Calculated properties

1. KNbO3 (Amm2), at 5 GPa: HSE longest distance from Nb to its first shell of neighbours 2.121 Å, change in volume -3.725 %